First-principles data

At the DFT (r2SCAN) level, F7HgPu2 (#65) shows a ΔE_hull of 132 meV/atom, an E_coh per atom of 4.80 eV atom⁻¹, a density of states at the Fermi level of 0.62 per eV per atom, a γ_band of 14.7 mJ/(mol K²), a density of 6.89 g/cm^3 and a formation energy with SOC of -3.492 eV atom⁻¹. At the DFT (r2SCAN) level, Ni12Sb3Si (#123) shows a ΔE_hull of 41 meV/atom, an E_coh per atom of 4.42 eV atom⁻¹, a density of states at the Fermi level of 0.77 per eV per atom, a γ_band of 29.1 mJ/(mol K²), a density of 9.47 g/cm^3 and a formation energy with SOC of -0.161 eV atom⁻¹. According to DFT (r2SCAN), Au2Ca4Pd (#166) has a ΔE_hull of 44 meV/atom, an E_coh per atom of 3.45 eV atom⁻¹, a density of states at the Fermi level of 0.62 per eV per atom, a γ_band of 10.29 mJ/(mol K²), a density of 6.02 g/cm^3 and a formation energy with SOC of -0.699 eV atom⁻¹. At the DFT (r2SCAN) level, amorphous Cu20Nb30Ni20Ti15Zr15 (remark: a learned potential made the glass) shows a lattice vibrational entropy at 300 K of 4.15 k_B per atom and a ZPE of 30.1 meV/atom. According to DFT (r2SCAN), LaPtCuGe2 (I-4m2) has a ΔE_hull of 37 meV/atom, an E_coh per atom of 5.04 eV atom⁻¹, a density of states at the Fermi level of 0.36 per eV per atom, a γ_band of 4.25 mJ/(mol K²), a density of 9.53 g/cm^3 and a formation energy with SOC of -0.776 eV atom⁻¹. At the self-consistent phonons (a learned potential corrected by r2SCAN+rVV10, on DFT's structure as the potential relaxed it when warm) level, tetragonal thallium monoselenide (TlSe) shows a S_vib (600 K, SCPH, r2SCAN-corrected MLIP) of 137.2 J/(mol K), a F_vib(600 K, SCPH, r2SCAN-corrected MLIP) of -271.2 meV/atom and a lattice anharmonicity σ at 600 K calculated by SCPH with an r2SCAN+rVV10-corrected machine-learning force field of 0.407. According to DFT (r2SCAN), Rh7Zr (#225) has a ΔE_hull of 4 meV/atom, an E_coh per atom of 5.84 eV atom⁻¹, a density of states at the Fermi level of 0.86 per eV per atom, a γ_band of 16.16 mJ/(mol K²) and a density of 11.69 g/cm^3. At the DFT (r2SCAN) level, In2PtTi (#63) shows a ΔE_hull of 195 meV/atom, an E_coh per atom of 4.19 eV atom⁻¹, a density of states at the Fermi level of 0.30 per eV per atom, a γ_band of 2.88 mJ/(mol K²), a density of 9.95 g/cm^3 and a formation energy with SOC of -0.388 eV atom⁻¹.